According to r²SCAN, Ba2Pd6PtP (C2/m) has an absorption of a small sphere in water (400 to 700 nm) of 17 μm²/μm³ and an absorption of a small sphere in water (700 to 1350 nm) of 5.9 μm²/μm³.
According to r²SCAN, tetragonal FeCo₃ intermetallic (P4/nmm, no. 129) has an absorption of a small sphere in water (400 to 700 nm) of 15 μm²/μm³ and an absorption of a small sphere in water (700 to 1350 nm) of 5.5 μm²/μm³.